DFT results

Task: estimate the r²SCAN+rVV10 result for the t-HfO2(101)/Ge2As2Te5(0001) interface.
Answer: interfacial work of separation 0.35 J/m², smallest cross-interface atomic separation 3.05 angstrom and interfacial dipole 0.72 eV

Q: What does r²SCAN+rVV10 give for the Fe2B(101)/CaCd2P2(10-11) interface (remark: this method failed a lab check: work of separation)?
A: The interfacial work of separation is 1.87 J/m².

Q: What does r²SCAN+rVV10 give for I4/mmm TiAl3(001) on P42/n Hf3Ge(100)?
A: The interfacial work of separation is 3.31 J/m², the smallest cross-interface atomic separation is 2.57 angstrom and the work function difference (TiAl3 minus Hf3Ge) is 0.62 eV.

Q: What does r²SCAN+rVV10 give for R-3c CaCO3(10-14) on Pna21 ZnSiN2(010)?
A: The interfacial work of separation is 1.17 J/m², the smallest cross-interface atomic separation is 1.74 angstrom and the interfacial dipole is -1.34 eV.